Task: estimate the PBEsol result for Cr3Ge5Se2Te6 [No. 8].
Answer: ΔH_f -0.03 eV per atom

Q: What does r2SCAN shifted to the HSE06 gap give for Li4Ba2SrAs4 [No. 71]?
A: The refractive index extrapolated to infinite wavelength is 2.88, the optical dielectric constant is 8.32, the optical constant n at 589 nm is 3.14, the long-wavelength refractive-index anisotropy is 0.124, the birefringence (λ = 589 nm) is 0.068 and the direct absorption onset at α = 1 μm⁻¹ is 1.68 eV.